First-principles data

| formula | symmetry | case | theory | remark | mean radial shift ⟨Δr⟩ of the defect's first neighbours (negative if inward) [angstrom] | max. displacement of host atoms [angstrom] |
|---|---|---|---|---|---|---|
| VPd14Ga | P4/mmm, tetragonal | Ga_Pd[0] defect (site 5 of 5), supercell size: 32 atoms | DFT-r2SCAN | - | -0.036 | 0.379 |
| Zr2TiSn2Se10 | C2/m, monoclinic | V_Se[0] defect (next to 1 Ti and 2 Zr), supercell size: 30 atoms | r2SCAN+D3(BJ) | - | 0.290 | 0.377 |
| In4Ga2As3Sb3 | P3m1, trigonal | V_Sb[0] defect (site 2 of 3), supercell size: 36 atoms | DFT-r2SCAN | - | -0.597 | 0.672 |
| In4Al3P6As | P1 | neutral In vacancy (site 1 of 4), 28-atom cell | DFT-r2SCAN | - | -0.447 | 0.795 |
| MoN | P6_3/mmc, hexagonal | V_Mo[0] defect (site 2 of 2), supercell size: 32 atoms | DFT-r2SCAN | - | 0.005 | 0.095 |
| Sr3IrO6 | P21/c | neutral O vacancy (site 3 of 3), 40-atom cell | DFT-r2SCAN | not the ground state | 0.164 | 0.844 |